Calculated properties

r2SCAN + spin-orbit coupling run on laffittite (AgHgAsS3) finished: undoped Seebeck coefficient (900 K) = -574 μV/K
r2SCAN meta-GGA run on YZr2Al6 [P6/mmm] (remark: metallic, and in good metals electrons carry most of the heat) finished: bulk over shear modulus = 1.33, longitudinal sound speed = 6.93 km/s, transverse sound speed = 4.24 km/s, mean sound speed = 4.68 km/s, Debye temperature = 524 K, minimum lattice thermal conductivity = 1.2 W/(m K)
r2SCAN+rVV10 run on FrZnCmTe3 [Cmcm] finished: distance to the next valence band of its spin = 0.00 eV
HSE06 hybrid DFT run on sinoite (disilicon dinitride oxide), Mn at the Si position (remark: further charges may be stable) finished: emission width at 300 K (hole capture at charge -2) = 0.76 eV
r2SCAN with HSE06 band edges run on delafossite CuRhO2 [R-3m], Zn at the Cu position, in the growth limit that most favours this defect (remark: further charges may be stable) finished: formation energy with Fermi level in mid gap = 1.42 eV
DFT-LDA run on Pb7STe6 [R-3m] finished: computed band gap = 0.43 eV
r2SCAN+rVV10 run on Si5H8Cl4 [I-4] finished: energy above hull = 32 meV/atom, cohesive energy = 3.25 eV/atom, density = 1.69 g/cm³
r2SCAN meta-GGA run on CoPd6Au [P4/mmm] finished: states at the Fermi level = 0.99 per eV per atom
r2SCAN meta-GGA run on La3YAl4S12 [Pm] finished: formation energy = -1.87 eV per atom
r2SCAN meta-GGA run on CsSbBrF3 [P-1] finished: bulk modulus = 15 GPa
HSE06 hybrid DFT run on RuWCN [I41md] finished: lowest optical phonon at the zone centre (negative if imaginary) = -291.5 cm⁻¹
r2SCAN meta-GGA run on ZrZnPN [R-3m] finished: field gradient Vzz (Zr) = 1.21 ×10²¹ V/m², field gradient's asymmetry (Zr) = 0.00, quadrupole coupling size (Zr) = 5.13 MHz, highest NQR line (Zr) = 1.54 MHz, field gradient Vzz (Zn) = 4.15 ×10²¹ V/m², field gradient's asymmetry (Zn) = 0.00
DFT (PBEsol) run on rhombohedral aluminium carbide finished: static dielectric constant = 17.3
r2SCAN meta-GGA run on Mg3Ta2O8 [Cmce], 600 K finished: lattice thermal conductivity = 4.2 W/(m K), isotopically pure lattice thermal conductivity = 4.2 W/(m K), lattice thermal conductivity in 100 nm grains = 3.1 W/(m K), lattice thermal diffusivity = 1.3 mm²/s, isochoric heat capacity = 3.16 MJ/(m³ K), heat capacity weighted anharmonic linewidth percent of frequency = 4.3
r2SCAN+rVV10 run on monoclinic Co2Al9 (001)/tetragonal lead tetrafluoride (001) interface (remark: this method failed a lab check: work of separation) finished: work of separation = 7.66 J/m²
r2SCAN+rVV10 run on ZrTeSe [P3m1] finished: free path beyond which half of the heat is carried at 300 K by the Boltzmann equation in r2SCAN = 53.6 nm, share of the heat-carrying phonons' scattering that is by four-phonon collisions at 300 K by the Boltzmann equation in r2SCAN = 5.4 %
r2SCAN+U run on Mg30CoVO32 [P4/mmm] finished: site moments (Co) = 2.61 μB, site moments (V) = -2.23 μB
r2SCAN meta-GGA run on RhIr2Te6 [C2/m] finished: electrons per atom (filled shells, Te 5p) = 4.0, band centre from the Fermi level (filled shells, Te 5p) = -4.03 eV
r2SCAN+U run on gamma-manganese(IV) oxide [C2/m] finished: net magnetic moment = 0.33 μB per atom
r2SCAN meta-GGA run on Y2RuPdAl4 [Amm2] finished: electrons per atom (filled shells, Al 3p) = 2.2, band centre from the Fermi level (filled shells, Al 3p) = -2.80 eV
r2SCAN meta-GGA run on Co2WGa [P4/mmm] finished: colour CIELAB (L*) = 76, colour CIELAB (a*) = 2, colour CIELAB (b*) = 0.00, colour CIELAB (C*) = 2
r2SCAN+U+rVV10 run on Tl2MnBr4Cl [P4/mmm] finished: resistivity times mean free path along worst axis = 91.3 ×10⁻¹⁶ Ω m², spin polarisation of current = 100 %
HSE06 + spin-orbit coupling run on double perovskite LiSr2ReO6 [I4/m], mobile holes (h⁺) finished: Seebeck coefficient at 600 K (doping 1e+18 per cm³) = 834 μV/K, Seebeck coefficient at 600 K (doping 1e+19 per cm³) = 636 μV/K, Seebeck coefficient at 600 K (doping 1e+20 per cm³) = 438 μV/K, Seebeck coefficient at 600 K (doping 1e+21 per cm³) = 240 μV/K
r2SCAN+U run on CoAlW2O8 [P-1] finished: bulk over shear modulus = 2.38, longitudinal sound speed = 6.25 km/s, transverse sound speed = 3.25 km/s, mean sound speed = 3.63 km/s, Debye temperature = 494 K, minimum lattice thermal conductivity = 1.5 W/(m K)
r2SCAN meta-GGA run on BaSc2F8 [C2] finished: net magnetic moment = 0.00 μB per atom
r2SCAN+U run on NiFeSnO4 [Imma] finished: mean Bader basin volume (Ni) = 8.8 Å³, mean Bader basin volume (Fe) = 12.0 Å³, mean Bader basin volume (Sn) = 9.9 Å³, mean Bader basin volume (O) = 12.7 Å³
r2SCAN meta-GGA run on strontium iron arsenide [I4/mmm] finished: field gradient Vzz (Sr) = -1.57 ×10²¹ V/m², field gradient's asymmetry (Sr) = 0.86, quadrupole coupling size (Sr) = 11.6 MHz, highest NQR line (Sr) = 1.81 MHz, field gradient Vzz (Fe) = -2.76 ×10²¹ V/m², field gradient's asymmetry (Fe) = 0.89
r2SCAN+rVV10 run on Cs2TeI [Cmcm] finished: volume = 45.9 Å³ per atom
r2SCAN + spin-orbit coupling run on Ag2HgSnTe2S2 [Fmm2] (remark: The undoped crystal's own electrons and holes change the coefficient by 10 μV/K or more up to 10¹⁹ per cm³ at 300 K, up to 10²⁰ at 600 K and up to 10²⁰ at 900 K, and the second set's often at heavier doping and lower temperature too. Those values, of which some even have their sign reversed, hang on the overlap, and on giving electrons and holes the same relaxation time. r2SCAN can close a real gap. HSE06 gives these bands a gap of 0.29 eV) finished: undoped conductivity over relaxation time (300 K) = 1.0 ×10¹⁸ per Ω m s, undoped conductivity over relaxation time (600 K) = 2.9 ×10¹⁸ per Ω m s, undoped conductivity over relaxation time (900 K) = 5.8 ×10¹⁸ per Ω m s
DFT-LDA run on Ba5Sr4Mg [P4/mmm], (110) surface, 9.2 Å film finished: work function = 1.00 eV
r2SCAN meta-GGA run on HgSnF6 [P-1] finished: computed least direct gap = 3.00 eV
r2SCAN meta-GGA run on ordered Ta0.5Nb0.5Co3Al2 [I4/mmm], -0.75% (001) biaxial strain finished: lowest optical phonon at the zone centre (negative if imaginary) = 106.5 cm⁻¹